Q: What does r²SCAN give for a neutral vacancy on the Hg sublattice (V_{Hg}) (site 3 of 3) in Cd3Hg3S5Te (P3m1, #156) (36-atom supercell, referenced to the pure elements)?
A: The formation enthalpy is 2.37 eV.

Task: estimate the HSE result for a neutral vacancy on the S sublattice (V_{S}) (site 1 of 3) in Mg2Zn4S3Se3 (Cm, #8) (24-atom supercell, referenced to the pure elements) (remark: doubtful: it includes the strain energy of another functional's geometry).
Answer: formation enthalpy 4.01 eV

Task: estimate the DFT-LDA result for a neutral vacancy on the F sublattice (V_{F}) in BSF (P2_1/m, #11) (24-atom supercell, referenced to the pure elements) (remark: doubtful: it includes the strain energy of another functional's geometry).
Answer: formation enthalpy 6.17 eV

Task: estimate the r²SCAN result for a neutral vacancy on the Sb sublattice (V_{Sb}) in BaCu2Sb2 (I4/mmm, #139) (Wyckoff position 4d at (0, 0.5, 0.25), in the Sb-rich limit).
Answer: formation enthalpy 0.79 eV

Q: What does r²SCAN give for a neutral In antisite on the Ag site (In_{Ag}) (site 3 of 8) in AuAg8In3 (P3m1, #156) (48-atom supercell, referenced to the pure elements)?
A: The formation enthalpy is -0.33 eV.

Q: What does r²SCAN give for a neutral vacancy on the N sublattice (V_{N}) in Ca3Al22N24 (P-3m1, #164) (N-rich regime)?
A: The formation enthalpy is 4.46 eV.

Task: estimate the HSE result for a neutral Lu interstitial in Fr3LuF6 (I4/m) (30-atom cell, from the pure elements) (remark: doubtful: it includes the strain energy of another functional's geometry).
Answer: formation enthalpy 4.74 eV

Q: What does r²SCAN give for a neutral vacancy on the Cu sublattice (V_{Cu}) in LaCuW2O8 (P-1, #2) (Cu-rich regime)?
A: The formation enthalpy is -0.29 eV.

Q: What does vdW-DF-cx give for a neutral vacancy on the Nb sublattice (V_{Nb}) in KBa3Nb4O12 (P4/mmm, #123) (40-atom supercell, referenced to the pure elements) (remark: doubtful: it includes the strain energy of another functional's geometry)?
A: The formation enthalpy is 4.38 eV.

Task: estimate the PET-OMat-S (machine-learned potential) result for a neutral vacancy on the In sublattice (V_{In}) (site 2 of 5) in In8N3As5 (Pmm2, #25) (32-atom supercell, referenced to the pure elements).
Answer: formation enthalpy 3.24 eV

Task: estimate the r²SCAN result for a neutral vacancy on the Sn sublattice (V_{Sn}) (next to 3 S and 3 Se) in a sheet of Sn2PtS4Se2 (27-atom supercell, referenced to the pure elements).
Answer: formation enthalpy 3.42 eV

Task: estimate the rVV10 result for a neutral S-on-Mo antisite (site 2 of 2) in VMo2NbS8 (Cm) (24-atom cell, from the pure elements).
Answer: formation enthalpy 4.45 eV

Task: estimate the GGA-PBEsol result for a neutral vacancy on the Cs sublattice (V_{Cs}) in Cs2PdH2 (Pnnm, #58) (30-atom supercell, referenced to the pure elements).
Answer: formation enthalpy 2.51 eV

Q: What does r2SCAN+rVV10 give for a neutral Hg vacancy in Ag2HgSnTe2Se2 (C2) (Hg-rich)?
A: The formation enthalpy is 0.89 eV.

Task: estimate the PET-OMat-S (machine-learned potential) result for a neutral vacancy on the Ba sublattice (V_{Ba}) (5-fold site) in Ba2S (P4/nmm, #129) (24-site supercell, μ_S at the S-rich limit).
Answer: formation enthalpy -0.29 eV

Task: estimate the r²SCAN result for a neutral vacancy on the O sublattice (V_{O}) in LiTa3O8 (C2/c, #15) (Wyckoff site 8f, x = 0.15, y = 0.05, z = 0.06, O-rich chemical potential).
Answer: formation enthalpy 6.11 eV

Q: What does PET-OMat-S (machine-learned potential) give for neutral interstitial Ag (Ag_{i}) in Ag7Sn (Fm-3m, #225) (32-site supercell, μ_Sn at the Sn-rich limit)?
A: The formation enthalpy is 2.55 eV.

Q: What does r²SCAN give for a neutral vacancy on the Si sublattice (V_{Si}) in thortveitite (Sc2Si2O7) (Si-rich regime)?
A: The formation enthalpy is 13.74 eV.

Q: What does MACE-MPA-0 (machine-learned potential) give for a neutral vacancy on the Ir sublattice (V_{Ir}) in Ru4Ir (R-3m, #166) (35-site supercell, μ_Ru at the Ru-rich limit)?
A: The formation enthalpy is 2.80 eV.

Q: What does MACE-MPA-0+D3(BJ) (machine-learned potential) give for a neutral vacancy on the Sr sublattice (V_{Sr}) (site 2 of 2) in Sr3Ti2SnO9 (P-3m1, #164) (30-atom supercell, referenced to the pure elements)?
A: The formation enthalpy is 8.73 eV.

Task: estimate the r²SCAN result for a neutral vacancy on the Te sublattice (V_{Te}) (site 3 of 4) in CdZn5Te6 (R3, #146) (24-atom supercell, referenced to the pure elements).
Answer: formation enthalpy 3.39 eV

Task: estimate the r²SCAN result for a neutral vacancy on the B sublattice (V_{B}) in chalcopyrite CuBSe2 (B-rich regime).
Answer: formation enthalpy 0.69 eV

Q: What does r²SCAN give for a neutral vacancy on the Cu sublattice (V_{Cu}) in Cu2NiFeS4 (P-42m, #111) (Cu-rich regime)?
A: The formation enthalpy is 1.35 eV.

Task: estimate the r²SCAN result for a neutral Ti vacancy in YTi2Ga4 (I4/mmm) (Ti-rich).
Answer: formation enthalpy 2.11 eV